Calculated properties

When Li2S in Pnma is calculated with HSE06, the volume of the unit cell (Z = 4) is 170.7 Å³.
We ran r²SCAN on trigonal ScGeSbO6 in P321, no. 150 and found that its volume of the unit cell is 294.3 Å³, its number of formula units Z is 3 and its volume per atom is 10.90 Å³.
When orthorhombic NbSiC2 in Pmn2_1, no. 31 is calculated with PBEsol, the volume of the unit cell (8 atoms) is 96.23 Å³.
When rhombohedral TiNi in R-3m, no. 166 is calculated with PBE, the volume of the unit cell (hexagonal axes) is 83.26 Å³, the number of formula units Z is 3 and the volume per atom is 13.88 Å³.
When Si2BP in P2221 is calculated with r²SCAN+rVV10, the volume of the unit cell is 123.6 Å³ and the number of formula units Z is 2.
We ran MACE-MPA-0 (machine-learned potential) on tetragonal EuP2O4I in P4/mmm, no. 123 and found that its volume of the unit cell (8 atoms) is 123.9 Å³.
We ran PBEsol on triclinic VCsSSe2 in P-1, no. 2 and found that its volume of the unit cell is 280.2 Å³, its number of formula units Z is 2 and its volume per atom is 28.02 Å³.
When orthorhombic Cu5Pd3 in Cmmm, no. 65 is calculated with r²SCAN, the volume of the unit cell is 205.8 Å³ and the number of formula units Z is 2.
We ran SevenNet-l3i5 (machine-learned potential) on orthorhombic CuLaS2 in Pnma, no. 62 and found that its volume of the unit cell is 376.2 Å³, its number of formula units Z is 4 and its volume per atom is 23.51 Å³.
We ran r²SCAN on orthorhombic YGe2 in Cmmm, no. 65 and found that its volume of the unit cell (Z = 8) is 512.4 Å³.
When Cd4Te2SeS in I-42m is calculated with r²SCAN+rVV10, the volume of the unit cell is 487.2 Å³, the number of formula units Z is 2 and the volume per atom is 30.45 Å³.
We ran r²SCAN+U on monoclinic V2Ni11O16 in Cm, no. 8 and found that its volume of the unit cell is 568.4 Å³, its number of formula units Z is 2 and its volume per atom is 9.800 Å³.
We ran r²SCAN on tetragonal Zn3PdSc4 in P4/mmm, no. 123 and found that its volume of the unit cell (Z = 1) is 146.5 Å³.
We ran PBE on orthorhombic ordered Si1.5Ge0.5Ta in F222, no. 22 and found that its volume of the unit cell (24 atoms) is 396.6 Å³.
We ran r²SCAN on orthorhombic TaInTlKSe4 in I222, no. 23 and found that its volume of the unit cell (Z = 2) is 503.3 Å³.
We ran PET-OMat-S (machine-learned potential) on orthorhombic SnSrO3 in Imma, no. 74 and found that its volume of the unit cell is 275.8 Å³, its number of formula units Z is 4 and its volume per atom is 13.79 Å³.
When monoclinic Ru2SrS4O2 in C2, no. 5 is calculated with MACE-MPA-0 (machine-learned potential) (remark: doubtful: it relaxed to a cell whose proportions differ from the given one's by over 8%), the volume of the unit cell is 345.8 Å³ and the number of atoms in the cell is 18.
We ran r²SCAN on PuPd2Si2 in I4/mmm and found that its volume of the unit cell (10 atoms) is 172.6 Å³.
We ran PBEsol on AlB5N6 in R3 and found that its volume of the unit cell (hexagonal axes) is 236.9 Å³ and its number of atoms in the cell is 36.
We ran r²SCAN on Ba9Sc2Hf6O23F2 in I-4m2 and found that its volume of the unit cell (84 atoms) is 1252 Å³.
When trigonal Cd2AsBr in P3m1, no. 156 is calculated with LDA, the volume of the unit cell (Z = 3) is 344.2 Å³.
When orthorhombic In2GeO in Fdd2, no. 43 is calculated with r²SCAN, the volume of the unit cell (Z = 8) is 696.8 Å³ and the volume per atom is 21.77 Å³.
We ran PET-OMat-S (machine-learned potential) on Hf3P2S3 in P-62m and found that its volume of the unit cell (8 atoms) is 156.6 Å³.
We ran MACE-MPA-0 (machine-learned potential) on monoclinic KSbO2 in C2/c, no. 15 and found that its volume of the unit cell is 320.0 Å³ and its number of formula units Z is 4.